cubic CsRbV2As4 in F-43m by r2SCAN → unit-cell volume 1153 Å³, number of atoms in the cell 32, volume per atom 36.02 Å³
Cd4Sn3GeAs8 in I-4m2 by PBEsol → unit-cell volume 874.4 Å³, number of atoms in the cell 32
orthorhombic AgThCuS3 in Cmcm by SevenNet-0 (machine-learned potential) → unit-cell volume (24 atoms) 518.2 Å³, volume per atom 21.59 Å³
InAl3As4 in P-43m by r2SCAN → unit-cell volume 193.0 Å³, number of formula units Z 1, volume per atom 24.13 Å³